Calculated properties

With HSE06, we obtain for C₂₀H₁₈I₄N₄O₂ [No. 2] a theoretical lowest direct bandgap of 0.83 eV, a theoretical fundamental gap including spin–orbit effects of 0.82 eV and a theoretical smallest same-k valence-to-conduction gap with SOC of 0.82 eV. With r²SCAN+rVV10, we obtain for CsPaPt2Sb2 [P-3m1] a cesium 5p occupation number per atom of 6.0, a cesium 5p band centre (filled states only, Fermi level at zero) of -9.84 eV, a protactinium 6d occupation number per atom of 3.0, a protactinium 6d band centre (filled states only, Fermi level at zero) of -3.40 eV, a protactinium 5f occupation number per atom of 1.7 and a protactinium 5f band centre (filled states only, Fermi level at zero) of -1.53 eV.